Computed values

formula  symmetry  system  theory  result  observed
hexagonal cadmium sulfide (CdS)  -  -  PET-OMAD-S (machine-learned potential)  lowest optical-branch frequency at the BZ center (negative for an imaginary mode) 41.04 cm^-1; directionally averaged linear coefficient of thermal expansion (CTE) at 300 K 3.800 ppm/°C; Gruneisen gamma at 300 K 0.441; Cp at 300 K 46.42 J/(mol K); standard entropy at 298.15 K 73.06 J/(mol K)  linear thermal expansion coefficient 4 10⁻⁶/K (hexagonal, 300 K), Grüneisen parameter 0.49 (298 K), heat capacity 47.6 J/(mol K) (300 K), standard entropy 17 cal/(mol K) (298.16 K)
BH5Na2  Pmc21, no. 26  -  PBEsol, quasi-harmonic to first order, at constant pressure  Cp at 300 K (PBEsol) 118.4 J/(mol K)  -
calcium lead sulfide CaPbS2  P4/mmm, no. 123  -  PET-OMAD-S (machine-learned potential)  directionally averaged linear coefficient of thermal expansion (CTE) at 300 K 16.73 ppm/°C; Gruneisen gamma at 300 K 1.750; Cp at 300 K 97.56 J/(mol K); standard entropy at 298.15 K 148.28 J/(mol K)  -
cobalt iridium antimonide CoIrSb2  P-3m1, no. 164  element: Sb  a learned potential, harmonic, at constant volume, on a structure that the potential relaxed and DFT didn't  constant-volume heat capacity CV at 298 K (MLIP, harmonic approximation) 95.2 J/(mol K)  -
Zn4SeTe3  P-4m2  -  DFT-PBEsol  lowest optical-branch frequency at the BZ center (negative for an imaginary mode) 43.78 cm^-1; directionally averaged linear coefficient of thermal expansion (CTE) at 300 K 8.140 ppm/°C; Gruneisen gamma at 300 K 0.870; Cp at 300 K 192.88 J/(mol K); standard entropy at 298.15 K 319.12 J/(mol K)  -
intermetallic ScOsSn  P-62m, no. 189  element: Sn  a learned potential, harmonic, at constant volume, on a structure that the potential relaxed and DFT didn't  constant-volume heat capacity CV at 298 K (MLIP, harmonic approximation) 71.1 J/(mol K)  -
cobalt dioxide (CoO2)  Pbcn, no. 60  double counting: following, kelvin: 600  PBEsol+DMFT at 600 K  relative DMFT spectral weight of the magnetic ions at the poorer gap edge (taken as 0 for no gap or a gap set by a wide band) 0.0 %; electronic heat capacity coefficient by DMFT 17.1 mJ/(mol K²)  -
zirconium beryllium boride ZrBeB  P63/mmc, no. 194  -  PBEsol, harmonic, at constant volume  constant-volume heat capacity at 298 K (PBEsol, harmonic approximation) 53.1 J/(mol K)  -
gallium indium phosphide GaIn2P3  P3m1, no. 156  -  DFT-PBEsol  standard entropy at 298.15 K 183.84 J/(mol K)  -
Ir2BeSi  Fm-3m  -  PBEsol, harmonic, at constant volume  constant-volume heat capacity at 298 K (PBEsol, harmonic approximation) 87.2 J/(mol K)  -
strontium rhodium phosphide SrRh2P2  I4/mmm, no. 139  -  PET-OMAD-S (machine-learned potential)  lowest optical-branch frequency at the BZ center (negative for an imaginary mode) 93.49 cm^-1; directionally averaged linear coefficient of thermal expansion (CTE) at 300 K 10.54 ppm/°C; Gruneisen gamma at 300 K 1.101; Cp at 300 K 115.50 J/(mol K); standard entropy at 298.15 K 160.75 J/(mol K)  -
ZrOTe  P4/nmm  -  PET-OMat, harmonic (on a structure that the potential relaxed and DFT didn't)  ω_upper/ω_lower of the lowest phonon gap (MLIP, 1 if none) 1.09; EZP (ML potential) 41.9 meV per atom; vibrational entropy at 298 K from a machine-learning potential 91.2 J/(mol K); constant-volume heat capacity CV at 298 K (MLIP, harmonic approximation) 66.0 J/(mol K)  -